Mg2GdAg (#139) | PBEsol+SOC | average DOS within approximately ±0.4 eV of the Fermi level 1.163 states/eV per atom | largest on-site spin moment 6.867 μB | largest magnitude of the atomic orbital moment μL 0.100 μB
Li2PdPb2 (#70) | r²SCAN | Pd 4d orbital occupancy per atom 9.4 | palladium 4d band centre (filled states only, Fermi level at zero) -2.99 eV | Pb 6s orbital occupancy per atom 1.6 | lead 6s band centre (filled states only, Fermi level at zero) -8.57 eV | Pb 6p orbital occupancy per atom 2.8 | lead 6p band centre (filled states only, Fermi level at zero) -2.22 eV
Mg2ZnTe3 (#9), neutral Mg monovacancy (VMg), Mg-rich | r²SCAN | ΔEf 4.1 eV
CuS2O7 (#2), on the lattice of CdS2O7 | PBEsol (remark: doubtful: the gap is so narrow that the bands may be inverted) | electron effective mass m* 3.57 m_e